First-principles data

ZnSiAsP (I212121)
functional: a thermal average over PBEsol's bands (fitted to HSE06's, with spin-orbit coupling)
conduction-band conductivity mass m*_σ based on HSE06 band energies: 0.413 m₀

Ga2SiTe (I-42d), carriers: electrons
functional: a thermal average over PBEsol's bands (fitted to HSE06's, with spin-orbit coupling)
conduction-band conductivity mass m*_σ based on HSE06 band energies: 0.426 m₀